Simulation summary

| Formula | Space group | Functional | Result |
|---|---|---|---|
| NaGaOSe | Pmc2₁, No. 26 | r²SCAN | principal component of the electric field gradient at the sodium site 0.57 ×10²¹ V/m²; sodium electric field gradient (EFG) asymmetry parameter 0.76; magnitude of CQ(Na) 1.44 MHz; highest ν_NQR(Na) 0.788 MHz; principal component of the electric field gradient at the gallium site -5.88 ×10²¹ V/m²; gallium electric field gradient (EFG) asymmetry parameter 0.29 |
| Y6RuSe5 | C2/m | r²SCAN | nearest-neighbour bond length d(Y–Ru) 2.70 Å; nearest-neighbour bond length d(Y–Se) 2.92 Å |